WFe2Ba3O9 (P-3m1) / HSE06 / sizes of the largest moments within atomic spheres (Fe): 3.92 μB
Ca4ScSe5 (I4/mmm) / r²SCAN+rVV10 / shear modulus: 40.5 GPa / Young's modulus: 98.8 GPa / Poisson ratio: 0.22 / density: 4.08 g/cm³ / hydrostatic bulk modulus: 59.0 GPa / universal anisotropy index: 0.56
Co2SmB2 (I4/mmm) / LDA+U+SOC / density of states within about 0.2 eV of the Fermi level: 0.572 states/eV per atom / largest spin moment on one atom: 5.016 μB / largest orbital moment on one atom, in size: 3.229 μB
InGaSeS (P3m1) / r²SCAN+rVV10 shifted to the HSE06 gap / calculated onset above band gap: 0.10 eV / onset of direct absorption at 10 per μm: 2.93 eV / direct absorption at 589 nm: 2.6 per μm / efficiency of an ideal solar cell 0.5 μm thick by direct absorption: 27.5 %
GaZnPr (P63/mmc), (11-24) facet / r2SCAN / work function: 3.47 eV
CrGa (P21), on the lattice of CrSn / r2SCAN / density of states within about 0.2 eV of the Fermi level: 0.369 states/eV per atom / largest spin moment on one atom: 3.916 μB
MnLa6Ge2S14 (P3) / r2SCAN / distance to the next valence band of its spin: 0.00 eV
Ag15In4Sb (P4/mmm), 121Sb Mössbauer spectrum / r2SCAN / isomer shift against InSb (Sb): -1.46 mm/s / quadrupole coupling (Sb): -1.84 mm/s / field gradient Vzz (Sb): 4.19 ×10²¹ V/m² / field gradient's asymmetry (Sb): 0.00
Ra2TeH2 (I4/mmm) / PBEsol / elastic Debye temperature: 169.8 K
Li7P (Fm-3m) / HSE06 (remark: doubtful: it includes the strain energy of another functional's geometry) / formation energy: -0.12 eV per atom
CaCr3B4O12 (R32) / r²SCAN+U / states at the Fermi level: 0.26 per eV per atom
Pd2Au (I4/mmm) / PBEsol+DMFT / largest lasting moment of a d shell in the paramagnet: 0.094 μB / largest instantaneous moment of a d shell: 0.682 μB / mass enhancement of the quasiparticles: 1.171
CaGeO3 (C2/c) / r2SCAN / electron mass (at 12° from c): 0.40 m_e / electron mass (at 12° from the normal to the bc plane): 0.48 m_e / electron mass (along b): 0.49 m_e
PuCuPbS3 (P21/m) / r2SCAN / magnetisation: 0.43 T
FeGeO3 (Pmma) / rVV10 / lowest optical phonon at the zone centre (negative if imaginary): 18.87 cm⁻¹
Ni2MgP2 (I4/mmm) / r2SCAN / absorption of a small sphere in water (400 to 700 nm): 14 μm²/μm³ / absorption of a small sphere in water (700 to 1350 nm): 9.7 μm²/μm³
GeSb4S7 (P21/m) / HSE06 with spin–orbit coupling / undoped Seebeck coefficient (900 K): -475 μV/K
Nb2TiC2 (R-3m), (01-15) facet / PBEsol / surface energy: 2.37 J/m²
TcNa2H9 (P-62m) / r2SCAN / electron mass (in the ab plane): 3.5 m_e / electron mass (along c): 2.2 m_e
Ba2Sn8Bi (P-1) / r2SCAN / electrons per atom (filled shells, Ba 5p): 6.0 / band centre from the Fermi level (filled shells, Ba 5p): -13.98 eV / electrons per atom (filled shells, Sn 5s): 1.6 / band centre from the Fermi level (filled shells, Sn 5s): -6.96 eV / electrons per atom (filled shells, Sn 5p): 2.7 / band centre from the Fermi level (filled shells, Sn 5p): -2.68 eV
rhombohedral TiCdO3 / r2SCAN / bulk modulus: 171 GPa; vs measured: TiCdO3 (perovskite, Pnma): bulk modulus = 212 GPa (adiabatic aggregate value)
C18H8N4O2 (C2/m), 2 GPa / r2SCAN / hole mass (harmonic mean over directions): 1.727 m_e
Mo3GaSi5 (Fdd2) / r2SCAN / bulk modulus: 201 GPa
Mg2SnSiP4 (I-4), Mg vacancy, site 2c at 0 0.5 0.25, in the growth that favours it most / r²SCAN with HSE06 band edges (remark: further charges may be stable) / formation energy with Fermi level in mid gap: 2.52 eV